{"compound": "hexagonal SrAl3", "space_group": "P6_3/mmc", "method": "r²SCAN", "Al–Al nearest-neighbor distance [Å]": 2.74, "nearest-neighbour Sr–Al distance [Å]": 3.34}
{"compound": "MnCo2Al", "space_group": "Fm-3m", "method": "GGA-PBEsol", "density of states N(E) averaged over approximately EF ± 0.4 eV [states/eV per atom]": 0.717, "spin polarization near the Fermi level [%]": 68.15, "largest single-site spin moment (m_max) [μB]": 2.604, "MAE per atom (> 0 for easy axis) [meV atom⁻¹]": 0.000, "Ku [MJ/m³]": 0.000, "μ_orb of the most magnetic element [μB]": 0.015}